Simulation summary

[DFT (PBEsol)] Mg-La-Sm-Cu compound Mg₂LaSmCu₄ (P6̄m2, hexagonal), 1 + 1 superlattice: volume = 20 A^3/atom